Simulation summary

1. AlTi3Zr2 in P-62c, no. 190: DFT (r2SCAN) cell volume V (12 atoms) 228.5 Å³
2. WNbTa2C4 in P-6m2, no. 187: DFT (PBEsol) conventional cell volume 88.45 Å³, number of formula units Z 1
3. indium antimonate (InSbO4) in P4/m, no. 83: DFT (PBEsol) unit cell volume 370.8 Å³, number of atoms in the cell 24
4. Pt7Co in Fm-3m: DFT (PBEsol) unit cell volume 467.3 Å³, number of formula units Z 4
5. α-aluminum hydride: DFT (PBE) cell volume V (hexagonal axes) 205.2 Å³, number of atoms in the cell 24
6. TaRu3B in Pm-3m: SevenNet-0 (machine-learned potential) unit cell volume 67.74 Å³, number of atoms in the cell 5
7. Co3RuMoW in R3m, no. 160: PET-OMat-S (machine-learned potential) volume of the unit cell (hexagonal axes) 229.6 Å³, number of formula units Z 3
8. Sn2ZrBa3O9 in P-3m1, no. 164: DFT (r2SCAN) unit cell volume (Z = 1) 215.1 Å³